lutetium nickel oxide (LuNi₇O₁₂) (Im-3, No. 204) | r²SCAN+U | field gradient Vzz (Lu) 0.00 ×10²¹ V/m² | field gradient Vzz (O) -11.5 ×10²¹ V/m² | field gradient's asymmetry (O) 0.31 | quadrupole coupling size (O) 7.11 MHz | highest NQR line (O) 2.09 MHz
Sc-Ru-In compound Sc₈Ru₂In (Imm2, No. 44) | DFT-r2SCAN | field gradient Vzz (Ru) 8.06 ×10²¹ V/m² | field gradient's asymmetry (Ru) 0.89 | quadrupole coupling size (Ru) 89.7 MHz | highest NQR line (Ru) 24.1 MHz | field gradient Vzz (In) -4.48 ×10²¹ V/m² | field gradient's asymmetry (In) 0.80
ordered ZnSiSb₀.₅As₁.₅ (C2, No. 5) | DFT-r2SCAN | field gradient Vzz (Zn) 1.21 ×10²¹ V/m² | field gradient's asymmetry (Zn) 0.44 | quadrupole coupling size (Zn) 3.56 MHz | highest NQR line (Zn) 1.03 MHz | field gradient Vzz (Si) -0.53 ×10²¹ V/m² | field gradient's asymmetry (Si) 0.25
calcium platinum boride (Ca₂Pt₆B) (Fm-3m, No. 225) | DFT-r2SCAN | field gradient Vzz (Ca) 0.00 ×10²¹ V/m² | field gradient Vzz (B) 0.00 ×10²¹ V/m²
calcium tantalum gallium silicate (P321, No. 150) | DFT-r2SCAN | field gradient Vzz (Si) -2.93 ×10²¹ V/m² | field gradient's asymmetry (Si) 0.00
aluminium metaphosphate (Cc, No. 9) | DFT-r2SCAN | field gradient Vzz (Al) 0.63 ×10²¹ V/m² | field gradient's asymmetry (Al) 0.35 | quadrupole coupling size (Al) 2.24 MHz | highest NQR line (Al) 0.658 MHz
thallium calcium manganese bromide (TlCaMnBr₆) (P-3, No. 147) | r²SCAN+U+rVV10 | field gradient Vzz (Ca) 0.67 ×10²¹ V/m² | field gradient's asymmetry (Ca) 0.00 | quadrupole coupling size (Ca) 0.659 MHz | highest NQR line (Ca) 0.141 MHz | field gradient Vzz (Mn) 1.69 ×10²¹ V/m² | field gradient's asymmetry (Mn) 0.00
calcium copper magnesium oxide (CaCuMg₆O₈) (P4/mmm, No. 123) | r²SCAN+U | field gradient Vzz (Ca) 2.78 ×10²¹ V/m² | field gradient's asymmetry (Ca) 0.00 | quadrupole coupling size (Ca) 2.75 MHz | highest NQR line (Ca) 0.588 MHz | field gradient Vzz (Cu) 18.7 ×10²¹ V/m² | field gradient's asymmetry (Cu) 0.00